CdO [I4/m], +1.2% uniaxial strain along [100]
functional: r2SCAN meta-GGA
lowest optical phonon frequency at Γ (imaginary shown as negative): 35.77 cm-1

In1 P1 S2 Zn2 [#29]
functional: r2SCAN+rVV10
bulk elastic modulus: 74 GPa

Ga2 La3 Ni3 [#63]
functional: r2SCAN meta-GGA
V/N: 21 Å³/atom

Bi6 Ir1 O12 [#148]
functional: r2SCAN meta-GGA
electron band mass: 5.90 m₀